{"formula": "N3Ti2Zr", "sg": "P-62c, #190", "xc": "MS0", "volume of the conventional unit cell [Å³]": 140.6, "number of atoms in the cell": 12, "volume per atom [Å³]": 11.71}
{"formula": "NiB3", "sg": "Imma", "xc": "r2SCAN", "volume of the conventional unit cell [Å³]": 510.1, "number of atoms in the cell": 64}
{"formula": "Ga2GeRh2", "sg": "P-3m1, #164", "xc": "r2SCAN+D3(BJ)-ATM", "volume of the conventional unit cell (Z = 1) [Å³]": 76.80}
{"formula": "AlAs3GaIn", "sg": "P3m1, #156", "xc": "PBE+D3", "volume of the conventional unit cell (Z = 2) [Å³]": 300.9}
{"formula": "BeSnAsP", "sg": "Cc", "xc": "r2SCAN", "volume of the conventional unit cell [Å³]": 336.3, "number of formula units Z": 4}
{"formula": "AgF5Fe", "sg": "C2/c, #15", "xc": "r2SCAN+rVV10", "volume of the conventional unit cell (28 atoms) [Å³]": 382.5}
{"formula": "Ba2LuSbO6", "sg": "Fm-3m", "xc": "r2SCAN-L", "volume of the conventional unit cell [Å³]": 588.5, "number of atoms in the cell": 40}
{"formula": "DyLiS2", "sg": "R-3m, #166", "xc": "r2SCAN", "volume of the conventional unit cell (hexagonal axes, 12 atoms) [Å³]": 244.2}
{"formula": "IrCu4Ag", "sg": "P3m1", "xc": "HSE06", "volume of the conventional unit cell [Å³]": 80.47, "number of atoms in the cell": 6}
{"formula": "AlGa2N3", "sg": "P3m1, #156", "xc": "MACE-MPA-0 (machine-learned potential)", "volume of the conventional unit cell (6 atoms) [Å³]": 67.97}
{"formula": "Ag2AlInTe4", "sg": "Pmn21, #31", "xc": "r2SCAN", "volume of the conventional unit cell [Å³]": 517.6, "number of atoms in the cell": 16}
{"formula": "LiPO3", "sg": "Ama2", "xc": "r2SCAN+rVV10", "volume of the conventional unit cell (Z = 4) [Å³]": 274.6}
{"formula": "NaFe2F6", "sg": "Cm", "xc": "r2SCAN+rVV10", "volume of the conventional unit cell (Z = 4) [Å³]": 457.6}
{"formula": "B2 BaS", "xc": "r2SCAN", "volume of the conventional unit cell [Å³]": 56.39, "number of atoms in the cell": 2}
{"formula": "Al2GaInO6", "sg": "Cm, #8", "xc": "SevenNet-0 (machine-learned potential)", "volume of the conventional unit cell [Å³]": 226.2, "number of atoms in the cell": 20}
{"formula": "CrFe3Ta2", "sg": "R-3m, #166", "xc": "r2SCAN", "volume of the conventional unit cell (hexagonal axes) [Å³]": 241.0, "number of formula units Z": 3, "volume per atom [Å³]": 13.39}